Simulation summary

Formula  Space group  Functional  Remark  Mixing energy relative to BaSc$_{2}$S$_{2}$Se$_{2}$ and SrSc$_{2}$S$_{2}$Se$_{2}$ in the Cccm structure [meV/atom]
ordered Ba$_{0.5}$Sr$_{0.5}$Sc$_{2}$S$_{2}$Se$_{2}$  C222, no. 21  MS2  doubtful: it includes the strain energy of another functional's geometry  1.483